Computed values

At the r2SCAN meta-GGA level, AgAuCeGa2 [P4/nmm] (remark: doubtful) shows a cell volume (10 atoms) of 206.4 Å³.
At the r2SCAN+D3(BJ) level, InGaS2 [P-3m1] shows a cell volume of 191.1 Å³, a number of atoms in the cell of 8 and a volume per atom of 23.89 Å³.
At the DFT (PBEsol) level, YAlWSe6 [P312] shows a cell volume of 214.3 Å³ and a number of atoms in the cell of 9.
At the OFR2 level, AlGa2Ge5Pt8 [Pm] shows a cell volume (Z = 1) of 255.5 Å³.
At the r2SCAN meta-GGA level, stannite Cu2CdSiTe4 [I-42m] shows a cell volume of 448.0 Å³ and a number of formula units Z of 2.
At the DFT (PBEsol) level, NiCuSn6 [R-3] shows a cell volume (hexagonal axes) of 539.2 Å³ and a number of formula units Z of 3.
According to PET-MAD-S 1.6 (machine-learned potential), GaN3Sc2 [I4/mmm] has a cell volume (12 atoms) of 129.3 Å³.
According to SevenNet-l3i5 (machine-learned potential), Ba2O9Sn3Sr [P4/mmm] has a cell volume (15 atoms) of 216.3 Å³.
At the r2SCANh level, Ga7La24O48Sc [Cm] shows a cell volume (Z = 2) of 2528 Å³.
According to PET-OMat-S (machine-learned potential), GaSe4V [P21212] has a cell volume of 256.7 Å³, a number of formula units Z of 2 and a volume per atom of 21.39 Å³.
According to r2SCAN+rVV10, NbVS2Se2 [P-3m1] has a cell volume (Z = 1) of 119.9 Å³ and a volume per atom of 19.98 Å³.
According to AM05, rock-salt TiN [Fm-3m] has a cell volume of 74.43 Å³ and a number of formula units Z of 4.
At the r2SCAN meta-GGA level, Ca3Ga3TaSi2O14 [P321] shows a cell volume (23 atoms) of 283.1 Å³.
At the vdW-DF-cx level, CsSbSe2 [P21/c] shows a cell volume of 553.0 Å³, a number of atoms in the cell of 16 and a volume per atom of 34.56 Å³.
At the PET-OMat-S (machine-learned potential) level, Sm2S3 [Pnma] shows a cell volume of 460.5 Å³, a number of formula units Z of 4 and a volume per atom of 23.02 Å³.
According to SevenNet-0 (machine-learned potential), SrAu3Sn3 [Pmmn] (remark: doubtful: it relaxed to a cell whose proportions differ from the given one's by over 8%) has a cell volume (14 atoms) of 352.7 Å³ and a volume per atom of 25.19 Å³.